Calculated properties

Calculations on Zn2AgMg5 in I4/mcm with r²SCAN yield a CIE 1976 lightness of 94, a CIELAB a* (+ red, − green) of 0.00, a yellowness (b*) of 0.00 and a C* (CIELAB color) of 1.
With r²SCAN, we obtain for NbTiB4 in Immm a CIE 1976 lightness of 77, a CIELAB a* (+ red, − green) of 5, a yellowness (b*) of 5 and a C* (CIELAB color) of 7.
Calculations on Y2ZnGa in Fm-3m with r²SCAN yield a CIE 1976 lightness of 79, a CIELAB a* (+ red, − green) of 0.00, a yellowness (b*) of 0.00 and a C* (CIELAB color) of 0.00.
Calculations on Zr3Te2S4 in P3m1 with r2SCAN+rVV10 yield a CIE 1976 lightness of 61, a CIELAB a* (+ red, − green) of 5, a yellowness (b*) of -2 and a C* (CIELAB color) of 5.